Task: estimate the r2SCAN shifted to the HSE06 gap result for LaPdSbO$_6$ (#163).
Answer: direct absorption onset at α = 1 μm⁻¹ 3.69 eV, calculated absorption onset relative to the band gap 0.07 eV, direct absorption onset at α = 10 μm⁻¹ 3.89 eV, direct absorption coefficient at 589 nm 0.00 per μm and ideal solar cell efficiency for a 0.5 μm thick absorber with direct absorption only 0.6 %